[PBE] VMoN2 [P4/mmm]: magnetic moment = 0.38 μB per formula unit
[r2SCAN+rVV10] Ni4Sr3 [C2/m] (remark: the magnetic order is undecided): magnetic moment = 0.94 μB per formula unit
[r²SCAN] Ni2P [Fm-3m]: magnetic moment = 0.00 μB per formula unit
[LDA] CoPtCuAl5 [P4mm]: magnetic moment = 0.22 μB per formula unit
[PBE] Ni9LaSi4 [I4/mcm]: magnetic moment = 0.00 μB per formula unit
[HSEsol] ZrAg4S4 [I-42m]: magnetic moment = 0.00 μB per formula unit
[r²SCAN] ZnRh5Mn4 [P4/mmm]: magnetic moment = 0.00 μB per formula unit
[r2SCAN+U] TcNiZnO4 [Imm2]: magnetic moment = 0.00 μB per formula unit
[HSE06] BaSn2P2 [R-3m]: magnetic moment = 0.00 μB per formula unit
[r2SCAN+rVV10] In4As3Te [I-42m]: magnetic moment = 0.00 μB per formula unit
[r²SCAN] Ru2LaSrO6 [Pmn21]: magnetic moment = 3.0 μB per formula unit
[r2SCAN+rVV10] La2CuO4 [Cmce]: magnetic moment = 0.00 μB per formula unit
[HSE06] GaSc3O6 [Pna21]: magnetic moment = 0.00 μB per formula unit
[r²SCAN] HgTl3 [Pm-3m]: magnetic moment = 0.00 μB per formula unit
[PBEsol] PtRuCo5Nb5 [Imm2] (remark: another spin order may be lower): magnetic moment = 0.60 μB per formula unit
[r2SCAN+rVV10] AuNa2K3P2 [P63/mmc]: magnetic moment = 0.00 μB per formula unit
[r²SCAN] Cr4MgCoO8 [F-43m] (remark: not the ground state): magnetic moment = 15.00 μB per formula unit
[PBE] Co9Cr3Sc2As7 [P-6] (remark: another spin order may be lower): magnetic moment = 3.95 μB per formula unit
[PBEsol+SOC] Al6NbMo [C2/m]: magnetic moment = 0.47 μB per formula unit
[r2SCAN+rVV10] IrBa8O2 [C2/m] (remark: the magnetic order is undecided): magnetic moment = 0.71 μB per formula unit
[r²SCAN] PbTi8 [I4/mmm] (remark: the magnetic order is undecided): magnetic moment = 0.00 μB per formula unit
[PBE+U] VEu2GdC7 [Cmcm] (remark: another spin order may be lower): magnetic moment = 19.74 μB per formula unit
[r²SCAN] Ni2GaAs [Pmn21]: magnetic moment = 0.00 μB per formula unit
[PBE+U] Co3Sr2O5 [C2/m]: magnetic moment = 0.00 μB per formula unit
[mBEEF] GdH3 [P63/mmc] (remark: other calculations of this phase find no net moment): magnetic moment = 7.0 μB per formula unit
[PBEsol] Pt7Mn [I4/mmm] (remark: another spin order may be lower): magnetic moment = 4.44 μB per formula unit
[PBEsol] Fe5Si [P4/mmm] (remark: doubtful: it relaxed to a cell whose proportions differ from the given one's by over 8%): magnetic moment = 8.90 μB per formula unit
[PBE+U] Al3GaMnO7 [Cmme] (remark: another spin order may be lower): magnetic moment = 5.00 μB per formula unit
[r2SCAN+rVV10] RuZn2Cl8 [P-1]: magnetic moment = 0.00 μB per formula unit
[r²SCAN] B2O3 [I213]: magnetic moment = 0.00 μB per formula unit
[r²SCAN] CdLiGe [P21/c]: magnetic moment = 0.00 μB per formula unit
[LDA] UIrSi3 [I4mm] (remark: other calculations of this phase find no net moment): magnetic moment = 2.02 μB per formula unit